First-principles data

Formula & Space group & Case & Theory & Remark & Result \\
\hline
Y4NiPd & C2/c & - & r²SCAN & - & volume 25.6 Å³ per atom \\
ZnO (zinc oxide) & - & (V$_\text{O}$–Al$_\text{Zn}$) defect complex & HSE & - & metastable transition level above valence band (+3/+2) 1.84 eV; metastable transition level below conduction band (+3/+2) 0.69 eV; metastable transition level above valence band (+2/+1) 1.41 eV; metastable transition level below conduction band (+2/+1) 1.13 eV \\
francium zirconium selenide Fr$_{4}$ZrSe$_{4}$ & I$\bar{4}$2m, tetragonal & - & r²SCAN+rVV10 & - & nearest neighbours (Zr–Se) 2.54 Å; nearest neighbours (Fr–Se) 3.69 Å \\
cesium potassium tin iodide CsKSnI$_{4}$ & I4mm, tetragonal & 119Sn Mössbauer parameters & r²SCAN+rVV10 & - & isomer shift against CaSnO3 or SnO2 (Sn) 3.84 mm/s; quadrupole splitting (Sn) -0.05 mm/s; field gradient Vzz (Sn) 0.57 ×10²¹ V/m²; field gradient's asymmetry (Sn) 0.00 \\
platinum bismuth selenide PtBiSe & P2$_{1}$3, cubic & W$_\text{Bi}$, 1 in 8 & PET-OMAD-S (machine-learned potential) & - & substitution energy 3.03 eV \\
Mo$_{2}$N(001) on Ba$_{3}$Nb$_{2}$O$_{8}$(0001) & - & - & r²SCAN+rVV10 & - & shortest distance across 2.16 Å \\
strontium copper chromium telluride SrCuCrTe$_{3}$ & P2$_{1}$/m, monoclinic & - & r²SCAN+rVV10 & - & sizes of spin moments (with spin-orbit coupling, Cr) 3.20 μB \\
HgGaSbTe & R3m & holes & HSE06 + SOC & - & Seebeck coefficient at 900 K (doping 1e+18 per cm³) -53 μV/K; Seebeck coefficient at 900 K (doping 1e+19 per cm³) 93 μV/K; Seebeck coefficient at 900 K (doping 1e+20 per cm³) 162 μV/K \\
ordered Sc$_{0.5}$Al$_{0.5}$N & Pmc2$_{1}$, orthorhombic & V$_\text{Al}$ & r²SCAN with HSE06 band edges & - & unpaired electrons (charge +3) 0.00; unpaired electrons (charge +1) 2; unpaired electrons (charge 0) 1; unpaired electrons (charge -1) 0.00; unpaired electrons (charge -2) 1; unpaired electrons (charge -3) 0.00 \\
ordered Y$_{5}$Ge$_{1.5}$Si$_{1.5}$ & P$\bar{6}$2m, hexagonal & - & r²SCAN & - & permittivity at 633 nm (ε1) 5.1; permittivity at 633 nm (ε2) 17 \\
VSb$_{3}$Se$_{8}$ & R$\bar{3}$m, rhombohedral & - & r²SCAN+rVV10 & - & percent change of axes for 1 percent of volume (a) 0.11; percent change of axes for 1 percent of volume (c) 0.77 \\
TaCsAs$_{2}$O$_{8}$ & C2/m, monoclinic & +0.5% biaxial strain in the (010) plane & r²SCAN & doubtful & hole mass (harmonic mean over directions) 4.208 m_e \\
LiNaSiAs$_{2}$ & C2/m, monoclinic & - & r²SCAN + SOC & - & valence spin splitting 0.00 meV; valence spin splitting coefficient α 0.00 eV Å; conduction spin splitting 0.00 meV; conduction spin splitting coefficient α 0.00 eV Å \\
Ba$_{2}$Ag$_{3}$AlSn$_{4}$ intermetallic & P$\bar{4}$m2, tetragonal & (112) surface, terminated by AgSn over Ba$_{2}$AgAlSn$_{2}$ & r²SCAN & - & work function 3.72 eV \\
CaIn$_{2}$S$_{4}$ (calcium indium sulfide) & Imma, orthorhombic & (001) surface & r²SCAN & - & surface ionization energy 6.65 eV \\
Pd$_{2}$Au$_{2}$Zn$_{3}$ intermetallic & C2/m, monoclinic & - & r²SCAN & - & states at Fermi level with spin-orbit coupling 0.24 per eV per atom \\